Simulation summary

r2SCAN meta-GGA gives orthorhombic zirconium gallium silicide (Zr₂GaSi) (No. 38) an absorption of a small sphere in water (400 to 700 nm) of 14 μm²/μm³ and an absorption of a small sphere in water (700 to 1350 nm) of 5.8 μm²/μm³.
r²SCAN+rVV10 with HSE06 band edges gives a Si₃Ge(112) [diamond structure (110)]/Gd₂O₃(110) heterostructure (remark: 4f levels left out) a valence offset (film less substrate) of 3.91 eV and a conduction offset (film less substrate) of -0.66 eV.
r²SCAN+rVV10 gives the In(001)/YPtSb(100) interface (remark: this method failed a lab check: work of separation) a work of separation of 1.49 J/m².
HSE06 hybrid DFT predicts that orthorhombic potassium sodium cadmium bromide (K₂NaCdBr₅) (No. 36) has a computed band gap of 3.93 eV.